Simulation summary

r2SCAN+rVV10 run on Y₆AsTe₃S₂ [No. 12] finished: unit-cell volume (Z = 2) = 609.6 Å³, volume per atom = 25.40 Å³
hybrid DFT (HSE06) run on Li₃MnSiO₄(O₂) [No. 11] finished: cell volume = 210.1 Å³, number of atoms in the cell = 22
DFT (PBE) run on zinc-blende GaP [F-43m] finished: unit cell volume = 170.4 Å³, number of atoms in the cell = 8
SevenNet-0 (machine-learned potential) run on Ag₂In₂SeSTe₂ [No. 1] finished: cell volume V (8 atoms) = 248.3 Å³
DFT (r2SCAN) run on Fe₅Rh₃ [No. 65] finished: unit cell volume (16 atoms) = 208.5 Å³, volume per atom = 13.03 Å³
DFT (r2SCAN) run on CsRbCd2SbAs [P4mm] finished: unit-cell volume = 200.4 Å³, number of formula units Z = 1, volume per atom = 33.41 Å³
SevenNet-l3i5 (machine-learned potential) run on CdSnAs2 [Pmn21] finished: conventional cell volume (Z = 2) = 237.7 Å³, volume per atom = 29.71 Å³
MACE-MPA-0 (machine-learned potential) run on Ti₄Nb₄Mo₄CoCu₃ [No. 215] finished: conventional cell volume (Z = 1) = 246.8 Å³
PET-MAD-S 1.6+D3(BJ) (machine-learned potential) run on InGa3Se4 [P3m1] finished: unit cell volume = 203.9 Å³, number of formula units Z = 1, volume per atom = 25.49 Å³
revPBE run on spinel CdAl2O4 [Fd-3m] finished: unit cell volume (Z = 8) = 619.2 Å³, volume per atom = 11.06 Å³
DFT (r2SCAN) run on NbSiO₄ [No. 65] finished: unit cell volume (Z = 2) = 115.8 Å³
DFT (r2SCAN) run on Ba₆PtS₅ [No. 12] finished: unit cell volume (24 atoms) = 793.8 Å³
CHGNet 0.3.0 (machine-learned potential) run on wurtzite GaAs [P63mc] finished: unit-cell volume (4 atoms) = 96.26 Å³, volume per atom = 24.07 Å³
DFT (PBEsol) run on WP [P63/mmc] finished: cell volume V = 69.78 Å³, number of atoms in the cell = 4
PET-OMAD-S (machine-learned potential) run on P₂Se₃ (diphosphorus triselenide) [No. 11] finished: cell volume (Z = 2) = 213.2 Å³, volume per atom = 21.32 Å³
DFT (r2SCAN) run on Li₃MgGa₂ [No. 194] finished: unit cell volume (Z = 2) = 206.9 Å³
r2SCAN+rVV10 run on IrTeF₇ [No. 1] finished: volume of the conventional unit cell (72 atoms) = 1047 Å³
DFT (r2SCAN) run on ScMn₂Si₂ [No. 139] (remark: doubtful) finished: conventional cell volume = 147.0 Å³, number of formula units Z = 2, volume per atom = 14.70 Å³
MACE-MPA-0 (machine-learned potential) run on Nb2WVO8 [C2/m] (remark: not the ground state; doubtful: it relaxed to a cell whose proportions differ from the given one's by over 8%) finished: cell volume V = 290.7 Å³, number of formula units Z = 2
SCAN+rVV10 run on HfTiN2 [R-3m] finished: unit cell volume (hexagonal axes, 12 atoms) = 125.5 Å³
r2SCAN+rVV10 run on SbAs (antimony arsenide) [No. 160] finished: unit cell volume (hexagonal axes) = 155.2 Å³, number of atoms in the cell = 6
DFT (LDA) run on TiSiO₄ (titanium orthosilicate) [No. 65] finished: cell volume = 107.4 Å³, number of formula units Z = 2
DFT (r2SCAN) run on Ir₂Si [No. 225] finished: unit cell volume (Z = 4) = 176.5 Å³
rVV10 run on Ca₃Fe₂Si₃O₁₂ [No. 230] finished: cell volume V (160 atoms) = 1810 Å³